DFT results

According to r2SCAN+rVV10, monoclinic Al5Ni (C2/m, No. 12) has a volume of 14.4 Å³ per atom.
According to r²SCAN, hexagonal FeCa3N3 (P63/m, No. 176) (at 600 K) has a lattice thermal conductivity of 3.1 W/(m K), an isotopically pure lattice thermal conductivity of 3.1 W/(m K), a lattice thermal conductivity in 100 nm grains of 2.4 W/(m K), a lattice thermal diffusivity of 1.3 mm²/s, an isochoric heat capacity of 2.49 MJ/(m³ K) and a heat capacity weighted anharmonic linewidth percent of frequency of 4.8.
At the HSE06 + SOC level, negative charge carriers (e⁻) in tetragonal ZnBa3ON2 (P4/mmm, No. 123) shows a Seebeck coefficient at 600 K (doping 1e+18 per cm³) of -586 μV/K, a Seebeck coefficient at 600 K (doping 1e+19 per cm³) of -389 μV/K, a Seebeck coefficient at 600 K (doping 1e+20 per cm³) of -200 μV/K and a Seebeck coefficient at 600 K (doping 1e+21 per cm³) of -65 μV/K.
According to r²SCAN, ZnGa2Al (P4/mmm) has a mean Bader basin volume (Zn) of 14.9 Å³, a mean Bader basin volume (Ga) of 18.0 Å³ and a mean Bader basin volume (Al) of 13.9 Å³.
According to HSE06 + SOC, holes in Sr3CaHf4O12 (Pm) has a highest power factor over relaxation time (300 K) of 20 ×10¹⁰ W/(m K² s), a highest power factor over relaxation time (600 K) of 32 ×10¹⁰ W/(m K² s) and a highest power factor over relaxation time (900 K) of 37 ×10¹⁰ W/(m K² s).
At the LAK level, trigonal CoIrRu (P3m1, No. 156) shows a density of states within about 0.2 eV of the Fermi level of 0.799 states/eV per atom, a spin polarisation near the Fermi level of -3.31 % and a largest spin moment on one atom of 2.219 μB.
According to r2SCAN+rVV10 with HSE06 band edges, a Li-on-Ca substitution (Li_Ca) in rhombohedral CaSrTeSe (R3m, No. 160) (remark: further charges may be stable) has a unpaired electrons (charge 0) of 1 and a unpaired electrons (charge -1) of 0.00.
According to GGA-PBEsol, tetragonal MgSiSb2 (I-42d, No. 122) has a bulk modulus of 47 GPa.